rutile zinc difluoride [P4₂/mnm, tetragonal] by HSE06 hybrid DFT → calculated E_gap 6.10 eV; vs measured: band gap = 7.0 eV
HgSe₄SiTl₂ [I-42m, tetragonal], (100) plane strained biaxially by +1.5% by GGA-PBEsol → calculated E_gap 0.71 eV
BaO₇SrTa₂ [Immm, orthorhombic] by HSE06 hybrid DFT → calculated E_gap 3.74 eV
Cu2InSe2S [Cc], (010) surface, 5.9 Å film by HSE06 hybrid DFT → calculated E_gap 0.00 eV
LiH₂PO₄ (lithium phosphate monobasic) [Pna2₁, orthorhombic] by GW (G0W0@r²SCAN) → calculated E_gap 9.57 eV
Mo₁₂O₄₈PdZr₅ [P-3, trigonal] by HSE06 hybrid DFT → calculated E_gap 3.21 eV
FeMn₂Ni₈Pt [Cm, monoclinic], (100) plane strained biaxially by -1.6% by HSE06 hybrid DFT → calculated E_gap 0.00 eV
Cs₆KPt [C2/c, monoclinic] by r2SCAN meta-GGA → calculated E_gap 0.00 eV